{"compound": "AuPd2Sn", "space_group": "P-6m2", "method": "PBEsol", "remark": "doubtful: it relaxed to a cell whose proportions differ from the given one's by over 8%", "unit cell volume (4 atoms) [Å³]": 69.18}